Computed values

According to r²SCAN + spin-orbit coupling, Nb<sub>6</sub>VRh (Pm-3, #200) has an orbital moment μ<sub>L</sub> of V for spins parallel to the a axis of -0.046 μ_B.

At the r²SCAN + spin-orbit coupling level, Zr<sub>2</sub>MnRh (P4/mmm, #123) shows an orbital moment of Rh for c-axis magnetisation of 0.028 μ_B.

According to r²SCAN + spin-orbit coupling, VMnNi<sub>14</sub> (P4/mmm, #123) has an orbital moment of V for c-axis magnetisation of -0.017 μ_B and an orbital moment μ<sub>L</sub> of V for spins parallel to the a axis of -0.011 μ_B.

According to r²SCAN + spin-orbit coupling, CrSeS (P-3m1, #164) has an orbital moment μ<sub>L</sub> of Se for spins parallel to the a axis of 0.003 μ_B.

At the r²SCAN + spin-orbit coupling level, Ba4Sb2N (I4/mmm) shows an orbital moment μ<sub>L</sub> of N for spins parallel to the a axis of -0.006 μ_B.

According to r²SCAN + spin-orbit coupling, ScHf<sub>3</sub>Fe<sub>8</sub> (R3m, #160) has an orbital moment of Sc for c-axis magnetisation of -0.005 μ_B and an orbital moment μ<sub>L</sub> of Sc for spins parallel to the a axis of -0.003 μ_B.

According to r²SCAN + spin-orbit coupling, CuNiSe<sub>4</sub> (P2<sub>1</sub>/c, #14) has an orbital moment μ<sub>L</sub> of Ni for b-axis magnetisation of 0.061 μ_B.

At the r²SCAN + spin-orbit coupling level, Fe<sub>5</sub>Co<sub>2</sub> (I4/mmm, #139) shows an orbital moment of Co for c-axis magnetisation of 0.060 μ_B and an orbital moment μ<sub>L</sub> of Co for spins parallel to the a axis of 0.060 μ_B.